Pb2CdO2IBr in Cm
functional: DFT-HSE06
calculated band gap: 2.98 eV

ordered ZnS0.5Te0.5 in P3m1, +3% [0001] uniaxial strain, lateral dimensions fixed
functional: sX-LDA
calculated band gap: 0.78 eV
experimental value: unstrained ZnS0.5Te0.5 (alloy): band gap 2.36 eV

BeHgSi2As4 in I-4
functional: DFT-HSE06
calculated band gap: 1.69 eV

BaCaN4 in C2, -2% biaxial strain in the (001) plane
functional: DFT-HSE06
calculated band gap: 0.00 eV

Sr2HgI4 in R-3m, on the lattice of Ca2HgI4
functional: DD-r2SCANH
calculated band gap: 4.53 eV

(11-20)-oriented InCuGa2O4 surface in P-6m2, 4.5 Å thick film
functional: DFT-PBEsol
calculated band gap: 0.37 eV

LaInSb2 in P4/mmm
functional: DFT-HSE06
calculated band gap: 0.00 eV

Zr2Sn2PtSe10 in P3m1
functional: DFT-HSE06
calculated band gap: 0.56 eV

silver dicyanamide in Pnma, uniaxial strain ε = -2% along [001]
functional: GW (G0W0@PBE)
calculated band gap: 5.51 eV

Ca2Rh5Ga4 in Fmmm
functional: DFT-r2SCAN
calculated band gap: 0.00 eV

ordered Ba0.75Sr0.25Te in Cmmm
functional: DFT-HSE06
calculated band gap: 2.31 eV

Ra3Co(CN)3 in P63/m
functional: DFT-HSE06
calculated band gap: 1.05 eV

CuSbAs2 in I-42d
functional: DFT-HSE06
calculated band gap: 0.00 eV

(0001)-oriented Co4Ni3 surface in P6_3/m, 4.0 Å thick film
functional: DFT-r2SCAN
calculated band gap: 0.00 eV

δ-gadolinium pyrosilicate in Pnma
functional: DFT-HSE06
calculated band gap: 6.87 eV

silicon ditelluride in Pa-3, +1.6% [111] uniaxial strain, lateral dimensions fixed
functional: DFT-HSE06
calculated band gap: 0.00 eV